HoPt3 (space group #221) by r²SCAN with the coupling to phonons => Sommerfeld constant γ from r2SCAN 9.03 mJ/(mol K²)
MgZr3P4 (space group #221) by r²SCAN with the coupling to phonons => Sommerfeld constant γ from r2SCAN 8.11 mJ/(mol K²)
Y6As5S (space group #12) by r²SCAN with the coupling to phonons => Sommerfeld constant γ from r2SCAN 5.41 mJ/(mol K²)
Ac2PbSe (space group #123) by r²SCAN with the coupling to phonons => Sommerfeld constant γ from r2SCAN 1.99 mJ/(mol K²)
ZrNb7 (space group #229) by r²SCAN with the coupling to phonons => Sommerfeld constant γ from r2SCAN 79.47 mJ/(mol K²)
LaPt2B2C (space group #139) by r²SCAN with the coupling to phonons => Sommerfeld constant γ from r2SCAN 9.00 mJ/(mol K²)
HfZr5N4 (space group #12) by r²SCAN with the coupling to phonons => Sommerfeld constant γ from r2SCAN 17.08 mJ/(mol K²)
Nb2VC2 (space group #166) by r²SCAN with the coupling to phonons => Sommerfeld constant γ from r2SCAN 5.63 mJ/(mol K²)
NiPdSi2 (space group Pmc21) by r²SCAN with the coupling to phonons => Sommerfeld constant γ from r2SCAN 3.06 mJ/(mol K²)
NdZn2Al2 (space group #139) by r²SCAN with the coupling to phonons => Sommerfeld constant γ from r2SCAN 4.16 mJ/(mol K²)